Computed values

| formula | space group | functional | result |
|---|---|---|---|
| orthorhombic F | Fmmm | HSE06+D3 | unit cell volume 127.5 Å³; number of atoms in the cell 8 |
| orthorhombic CaMg3F8 | Immm | PET-OMat-S+D3(BJ) (machine-learned potential) | unit cell volume (Z = 2) 295.7 Å³ |